the Cd4BeSe5(210) surface [I-4, #82] (Se termination above Cd4BeSe3, from the bulk band edges) was studied in HSE06, where its surface electron affinity equals 4.34 eV.
Within PBEsol, the ordered Cd0.5Zn0.5Te(010) surface [Pmc21, #26] (7.7 Å film) is found to have a surface electron affinity of 3.59 eV.
The (11-1) surface of CrSnO4 [P21/c] (ending in O over O and Cr2Sn2O4, from the bulk band edges) was studied in r²SCAN, where its surface electron affinity equals 5.90 eV.
the H-type La2Si2O7(001) surface (O termination above LaO3, from the bulk band edges) was studied in r²SCAN, where its surface electron affinity equals 1.26 eV.
the α-CaAlF5(110) surface [C2/c, #15] (F termination above F and F, from the bulk band edges) was studied in HSE06, where its surface electron affinity equals 4.31 eV.
Within r²SCAN, the Ag6BiF12(001) surface [P-1, #2] (F termination above Ag and F, from the bulk band edges) is found to have a surface electron affinity of 6.19 eV.
the Ca2Fe3O8(010) surface [P-1, #2] (O termination above O and Fe, from the bulk band edges) was studied in HSE06, where its surface electron affinity equals 4.43 eV.
the Cd2OS(30-1) surface [Cm, #8] (CdOS (out of CdO2S2) termination above Cd, from the bulk band edges) was studied in HSE06, where its surface electron affinity equals 5.43 eV.
Within HSE06, the ilmenite-type MnSnO3(10-14) surface (O termination above 2 O, from the bulk band edges) is found to have a surface electron affinity of 4.44 eV.
The (001) surface of CuCr2O4 [I41/amd] (ending in Cu over Cr2O4, from the bulk band edges) was studied in r²SCAN, where its surface electron affinity equals 4.23 eV.
the CdBeTe2(010) surface [Pmc21, #26] (Te termination above Be, from the bulk band edges) was studied in r2SCAN+rVV10, where its surface electron affinity equals 3.50 eV.
the Cu2Mg7O9(023) surface [P-1, #2] (Cu2Mg7O9 termination above Cu2Mg7O9, from the bulk band edges) was studied in r²SCAN, where its surface electron affinity equals 3.01 eV.
Within HSE06, the (100) surface of TlFe2S3 [P21/m] (ending in S over Tl, from the bulk band edges) is found to have a surface electron affinity of 3.63 eV.
Within r²SCAN, the ordered Ga0.5Al0.5P(01-18) surface [R3m, #160] (GaAlP2 termination above GaAlP2, from the bulk band edges) is found to have a surface electron affinity of 3.81 eV.
An atomically thin sheet of ordered HfS1.5Te0.5 [C2/m, #12] (4 layers) was studied in r2SCAN-L, where its surface electron affinity equals 4.89 eV.
the C3H12NNaO8P2(001) surface [P-1, #2] (H termination above O (out of HO), H (out of HO), HO and 2 H, from the bulk band edges) was studied in r2SCAN+rVV10, where its surface electron affinity equals -0.01 eV.
the Cs3TiCl6(111) surface [C2/c, #15] (Cs termination above Cs and Cl, from the bulk band edges) was studied in r2SCAN+U+rVV10, where its surface electron affinity equals 2.44 eV.
the Ba5SrO6(131) surface [C2/m, #12] (Ba5SrO6 termination above Ba5SrO6, from the bulk band edges) was studied in r²SCAN, where its surface electron affinity equals 0.87 eV.
Within HSE06, the Tl2Se3(11-1) surface [C2/c, #15] (Tl termination above Tl and Se, from the bulk band edges) is found to have a surface electron affinity of 3.40 eV.
the cubic RbNiF3(100) surface (RbF termination above NiF2, from the bulk band edges) was studied in r2SCAN+U, where its surface electron affinity equals 0.65 eV.
Within r2SCAN+U, the Sr2MnO4(001) surface [I4/mmm, #139] (O termination above Sr, from the bulk band edges) is found to have a surface electron affinity of 2.68 eV.
the ordered Ga0.2Al0.8P(010) surface [Imm2, #44] (GaP termination above AlP, from the bulk band edges) was studied in HSE06, where its surface electron affinity equals 3.89 eV.
The (010) surface of Y2MnS4 [Cmc21] (ending in S over S and Y, from the bulk band edges) was studied in HSE06, where its surface electron affinity equals 4.51 eV.
the MgAgAs-type ErPtSb(100) surface (half a plane of Pt termination above ErSb, from the bulk band edges) was studied in HSE06 (remark: 4f levels left out), where its surface electron affinity equals 3.26 eV.